First-principles data

We ran r2SCAN+rVV10 on C₂₄H₁₂Cl₄FeO₁₀S₈ (space group C2/m, no. 12) and found that its transport spin polarisation is 1 %.

We ran r2SCAN+rVV10 on Cs2U2TiS6 (space group C2/m) and found that its transport spin polarisation is 100 %.

We ran r2SCAN on Fe7ZnAl4 (space group P-3m1) and found that its transport spin polarisation is 81 %.

When V₅LiCl₁₂ (space group C2/m, no. 12) is calculated with r2SCAN+U+rVV10, the transport spin polarisation is 100 %.

We ran r2SCAN+rVV10 on TiCuRbTe₂Se (space group P2₁/m, no. 11) and found that its transport spin polarisation is 2 %.

We ran r2SCAN+U on CoCuK₂F₆ (space group P4/mmm, no. 123) and found that its transport spin polarisation is 100 %.

We ran r2SCAN+rVV10 on Ag₃Cl₈ (space group C2/m, no. 12) and found that its transport spin polarisation is -97 %.

When ThNp2F11 (space group Ibam) is calculated with r2SCAN+U, the transport spin polarisation is 100 %.

When Cu₂KCs₂Cl₆ (space group C2/m, no. 12) is calculated with r2SCAN+U+rVV10, the transport spin polarisation is -100 %.

When Ce₃LiRb₄Se₈ (space group R3̄m, no. 166) is calculated with r2SCAN+rVV10, the transport spin polarisation is 100 %.